Calculated properties

According to PBE, ScS2 (Immm) has a net moment of 0.00 μB/formula unit.
According to r²SCAN+rVV10, GaAlTe2 (R3m) has a total magnetic moment of 0.00 μB/formula unit.
At the LDA (VWN) level, MnCd2I2Cl4 (C2/m) (remark: another spin order may be lower) shows a net magnetic moment of 5.00 μB per formula unit.
At the PBEsol level, EuSrAg2As2 (P-3m1) shows a magnetic moment of 6.99 μB per formula unit.
At the r²SCAN+rVV10 level, BiSe2 (C2/m) shows a net magnetic moment of 0.00 μB/formula unit.
At the vdW-DF3-opt2 level, SnPbS2 (Cm) shows a magnetic moment of 0.00 μB per formula unit.
According to r2SCAN, Pt4CoFe3 (P4/mmm) (remark: another spin order may be lower) has a magnetic moment of 12.81 μB/formula unit.
According to r2SCAN, Mn3Mo3B4 (Amm2) (remark: the magnetic order is undecided) has a net magnetic moment of 0.00 μB per formula unit.
According to rev-vdW-DF2, YTiInGa (F-43m) (remark: not the ground state) has a magnetic moment of 1.04 μB/formula unit.
At the r2SCAN level, Co3Pd2Mn (C2/m) (remark: doubtful: two programs disagree under PBEsol; another spin order may be lower) shows a total spin moment per formula unit of 10.41 μB.
At the r²SCAN+rVV10 level, GdCl2 (P-3m1) shows a magnetic moment of 0.00 μB per formula unit.
At the r²SCAN+rVV10 level, MgSr2S3 (P63/mmc) shows a net magnetic moment of 0.00 μB per formula unit.
According to r2SCAN, RhMnBaP2 (P4/nmm) has a net magnetic moment of 0.00 μB/formula unit.
According to r2SCAN, InGd3C (Pm-3m) has a net moment of 0.00 μB/formula unit.
According to HISS, NiCoNbSi2 (F222) (remark: another spin order may be lower) has a magnetic moment of 2.03 μB per formula unit.
According to r2SCAN, Hf5FeSb3 (P-62m) has a magnetic moment per formula unit of 0.00 μB.
According to r2SCAN, alpha-PbO2-type SnO2 has a net magnetic moment of 0.00 μB/formula unit.
According to optB86b-vdW+U, RbFeSe2 (C2/c) has a total spin moment of 0.00 μB per formula unit.
According to r2SCAN, GaIrY (Pnma) has a total magnetic moment of 0.00 μB per formula unit.
At the r²SCAN+rVV10 level, In4TeSe5 (P2) shows a magnetic moment per formula unit of 0.00 μB.
According to r2SCAN, Fe2Gd2I (P-6m2) (remark: the magnetic order is undecided) has a net magnetic moment of 11.43 μB per formula unit.
According to r2SCAN, Sn12Fe4YSr3 (Pm-3n) has a net moment of 0.00 μB/formula unit.
According to r2SCAN, Be3Zr2LuB3 (P-6m2) has a net magnetic moment of 0.00 μB per formula unit.
At the r²SCAN+D3(BJ) level, NdOI (P4/nmm) (remark: other calculations of this phase find no net moment) shows a net moment of 3.0 μB/formula unit.
At the r2SCAN level, UFeB2 (Pnma) shows a net moment per formula unit of 1.4 μB.
At the r²SCAN+rVV10 level, Y(NH2)Te (Pnma) shows a net moment per formula unit of 0.00 μB.
According to r2SCAN, NaCs2P (P63/mmc) has a total magnetic moment of 0.00 μB per formula unit.
At the revTPSS level, FeRh4La2As3 (P-4m2) (remark: another spin order may be lower) shows a total spin moment per formula unit of 3.03 μB.
At the HSE06+D3 level, CdCuLiGeS4 (I-4) shows a magnetic moment of 0.00 μB/formula unit.
At the PBEsol level, Fe2Ba3O5Se (P4/mmm) (remark: another spin order may be lower) shows a total magnetic moment of 7.78 μB per formula unit.
According to PBE, InMnCu2 (Fm-3m) has a magnetic moment of 3.74 μB/formula unit.
At the r²SCANh level, melilite-type Be2Er2SiO7 (remark: 4f moments left out) shows a net magnetic moment of 0.00 μB per formula unit.